monoclinic SnAg2SrSe2S2 (C2, #5), absolute temperature 300 K
functional: r2SCAN+rVV10
50% quantile of the κL-weighted phonon frequency distribution: 27 1/cm
90% quantile of the κL-weighted phonon frequency distribution: 105 1/cm

Ba2Bi2O7 (Imma), at 300 K
functional: r²SCAN
50% quantile of the κL-weighted phonon frequency distribution: 40 1/cm
90% quantile of the κL-weighted phonon frequency distribution: 148 1/cm

RbYTe2 (P63/mmc), at 300 K
functional: r2SCAN+rVV10
50% quantile of the κL-weighted phonon frequency distribution: 49 1/cm
90% quantile of the κL-weighted phonon frequency distribution: 98 1/cm

monoclinic MnO5Se (C2/c, #15), absolute temperature 600 K
functional: r2SCAN+U
50% quantile of the κL-weighted phonon frequency distribution: 81 1/cm
90% quantile of the κL-weighted phonon frequency distribution: 453 1/cm

tetragonal Sc2La2BaO7 (P4_2/mnm, #136), absolute temperature 300 K
functional: r²SCAN
50% quantile of the κL-weighted phonon frequency distribution: 44 1/cm
90% quantile of the κL-weighted phonon frequency distribution: 255 1/cm

tetragonal CoZnMg14O16 (P4/mmm, #123), absolute temperature 300 K
functional: r2SCAN+U
50% quantile of the κL-weighted phonon frequency distribution: 71 1/cm
90% quantile of the κL-weighted phonon frequency distribution: 342 1/cm

orthorhombic AlGaMnO4 (Cmcm, #63), absolute temperature 300 K
functional: r2SCAN+U
50% quantile of the κL-weighted phonon frequency distribution: 87 1/cm
90% quantile of the κL-weighted phonon frequency distribution: 203 1/cm

tetragonal Ga2BiS4 (P4/nnc, #126), absolute temperature 300 K
functional: r²SCAN
50% quantile of the κL-weighted phonon frequency distribution: 33 1/cm
90% quantile of the κL-weighted phonon frequency distribution: 105 1/cm

cubic Cr5MgSe8 (F-43m, #216), absolute temperature 300 K
functional: r²SCAN
50% quantile of the κL-weighted phonon frequency distribution: 44 1/cm
90% quantile of the κL-weighted phonon frequency distribution: 107 1/cm

cubic SnBaO3 (Pm-3m, #221), absolute temperature 600 K
functional: r²SCAN
50% quantile of the κL-weighted phonon frequency distribution: 90 1/cm
90% quantile of the κL-weighted phonon frequency distribution: 289 1/cm

monoclinic Pd3NiHf3As4 (Pm, #6), absolute temperature 600 K
functional: r²SCAN
50% quantile of the κL-weighted phonon frequency distribution: 41 1/cm
90% quantile of the κL-weighted phonon frequency distribution: 82 1/cm

orthorhombic PdZn2O4 (Imma, #74), absolute temperature 300 K
functional: r²SCAN
50% quantile of the κL-weighted phonon frequency distribution: 56 1/cm
90% quantile of the κL-weighted phonon frequency distribution: 178 1/cm